First-principles data

With DFT (r2SCAN), we obtain for KCa(CO$_3$)F (potassium calcium fluorocarbonate) [P$\bar{6}$m2, hexagonal] an electrons per atom (filled shells, K 3p) of 6.0, a band centre from the valence band top (filled shells, K 3p) of -11.69 eV, an electrons per atom (filled shells, C 2p) of 1.4, a band centre from the valence band top (filled shells, C 2p) of -5.77 eV, an electrons per atom (filled shells, O 2p) of 4.9 and a band centre from the valence band top (filled shells, O 2p) of -2.97 eV.
Calculations on protactinium neptunium nitride (Pa$_6$NpN$_{12}$) [R$\bar{3}$, rhombohedral] with DFT (r2SCAN) yield an energy above hull of 0.0 meV/atom, a cohesive energy of 7.18 eV/atom, a density of 10.82 g/cm³ and a formation energy with spin-orbit coupling of -1.954 eV/atom.
With DFT (r2SCAN), we obtain for the O 1s core level of LaV3O9 [P21/m] (reference: IrO2, in space group 136) a binding energy from the valence band top of 528.01 eV, a binding energy shift of -1.99 eV, an initial state part of the shift of -3.15 eV and a screening part of the shift of 1.16 eV.
With PBE0, we obtain for N on O's site in theta-Al2O3 [C2/m] a transition level above valence band (+3/+2) of 0.79 eV, a transition level above valence band (+2/+1) of 0.96 eV, a transition level above valence band (+1/0) of 1.69 eV and a transition level above valence band (0/-1) of 3.05 eV.
With DFT (r2SCAN), we obtain for WCrSi4 [P4/mmm] a states at the Fermi level of 0.061 per eV per atom.
With DFT (PBEsol), we obtain for a rutile vanadium(IV) oxide(110) slab (6.4 Å film) a density of states within about 0.2 eV of the Fermi level of 0.390 states/eV per atom, a spin polarisation near the Fermi level of 55.73 % and a largest spin moment on one atom of 0.839 μB.
With DFT (r2SCAN), we obtain for potassium palladium oxide (K$_2$PdO$_2$) [Immm, orthorhombic] a bulk over shear modulus of 3.09, a longitudinal sound speed of 4.52 km/s, a transverse sound speed of 2.15 km/s, a mean sound speed of 2.42 km/s, a Debye temperature of 285 K and a minimum lattice thermal conductivity of 0.77 W/(m K).
With r2SCAN with HSE06 band edges, we obtain for an oxygen-site vacancy (V$_{\mathrm{O}}$) in barium zirconium oxide (Ba$_4$Zr$_3$O$_{10}$) [I4/mmm, tetragonal] (site 4e at 0 0 0.07) (remark: further charges may be stable) a unpaired electrons (charge +2) of 0.00, a unpaired electrons (charge +1) of 1 and a unpaired electrons (charge 0) of 0.00.
Calculations on Ba3Pd3Al2 [P-62m] with vdW-DF3-opt2 yield a volume of 29.1 Å³ per atom.
With Boltzmann equation in r2SCAN+U, we obtain for zinc molybdenum oxide (Zn$_3$MoO$_4$) [P$\bar{4}$m2, tetragonal] (temperature: 300) (remark: without scattering by spins) a mean lattice thermal conductivity in r2SCAN+U at 300 K of 17.5 W/(m K), a lattice thermal conductivity in its worst direction at 300 K by the Boltzmann equation in r2SCAN+U of 14.56 W/(m K) and a ratio of the best direction's lattice thermal conductivity to the worst's at 300 K by the Boltzmann equation in r2SCAN+U of 1.30.
With r2SCAN+rVV10, we obtain for cesium protactinium selenide (Cs$_3$PaSe$_8$) [I$\bar{4}$2m, tetragonal] a field gradient Vzz (Pa) of -20.6 ×10²¹ V/m² and a field gradient's asymmetry (Pa) of 0.00.
Calculations on Sc2S3 [C2/c] with r2SCAN with spin–orbit coupling yield a undoped conductivity over relaxation time (best conducting, 900 K) of 0.0026 ×10¹⁸ per Ω m s, a undoped conductivity over relaxation time (second, 600 K) of 1e-05 ×10¹⁸ per Ω m s, a undoped conductivity over relaxation time (second, 900 K) of 0.0017 ×10¹⁸ per Ω m s and a undoped conductivity over relaxation time (third, 900 K) of 0.0015 ×10¹⁸ per Ω m s.
With DFT (r2SCAN), we obtain for vanadium chromium platinum nitride (V$_2$CrPtN) [P4/mmm, tetragonal] an absorption of a small sphere in water (400 to 700 nm) of 13 μm²/μm³ and an absorption of a small sphere in water (700 to 1350 nm) of 4.2 μm²/μm³.
Calculations on BaSnO$_3$ (barium tin oxide) [C2/m, monoclinic] with rVV10 (remark: without LO-TO splitting) yield a highest zone-center phonon of 647 cm⁻¹. When BaSnO3 (cubic perovskite, Pm-3m) is measured, the highest zone-centre phonon is 723 cm⁻¹ (single crystal, LO3 mode, flux-grown, far-IR spectroscopy).
Calculations on Ag6Al [R-3] with DFT (r2SCAN) yield an interband ε2 (3 eV) of 5.5 and an interband ε2 (5 eV) of 3.7.
Calculations on Nb3Pd [Cmmm] with DFT (r2SCAN) yield a volume of 17.1 Å³ per atom.
Calculations on hole carriers in In$_4$AsP$_3$ [P$\bar{4}$3m, cubic] with HSE06 with spin–orbit coupling yield a Seebeck coefficient at 300 K (doping 1e+18 per cm³) of 470 μV/K, a Seebeck coefficient at 300 K (doping 1e+19 per cm³) of 278 μV/K, a Seebeck coefficient at 300 K (doping 1e+20 per cm³) of 124 μV/K and a Seebeck coefficient at 300 K (doping 1e+21 per cm³) of 43 μV/K.
Calculations on Ca3InH2 [Cmcm] with DFT (r2SCAN) yield a field gradient Vzz (In) of -5.11 ×10²¹ V/m², a field gradient's asymmetry (In) of 0.29, a quadrupole coupling size (In) of 95.3 MHz, a highest NQR line (In) of 15.8 MHz, a field gradient Vzz (H) of -0.05 ×10²¹ V/m² and a field gradient's asymmetry (H) of 0.59.
With DFT (r2SCAN), we obtain for the Sr-Sn compound Sr$_5$Sn$_3$ [P6$_3$/mcm, hexagonal] a density of 4.25 g/cm³, an energy above competing phases of 76 meV/atom, a cohesive energy of 3.03 eV/atom and a states at Fermi level of 0.66 per eV per atom.
Calculations on K5PaSe5 [C2/m] with r2SCAN+rVV10 yield a volume of 34.5 Å³ per atom.
With DFT (r2SCAN), we obtain for In$_4$Se$_3$S$_3$ [I4$_1$md, tetragonal] a formation energy of -0.71 eV per atom.
With r2SCAN with spin–orbit coupling, we obtain for conduction electrons in zirconium tin fluoride (ZrSnF$_6$) [P2/c, monoclinic] a Seebeck coefficient at 300 K (doping 1e+18 per cm³) of -593 μV/K, a Seebeck coefficient at 300 K (doping 1e+19 per cm³) of -396 μV/K, a Seebeck coefficient at 300 K (doping 1e+20 per cm³) of -209 μV/K and a Seebeck coefficient at 300 K (doping 1e+21 per cm³) of -63 μV/K.
Calculations on a La$_2$SiO$_4$Se(001) slab [Pbcm, orthorhombic] (half a layer of LaSe termination above O) with DFT (r2SCAN) yield an outer atoms move out from slab middle (La) of -0.28 Å and an outer atoms move out from slab middle (Se) of 0.03 Å.
With DFT (r2SCAN), we obtain for chromium vanadium telluride (CrV$_2$Te$_4$) [Cm, monoclinic] a site moments (Cr) of 3.33 μB.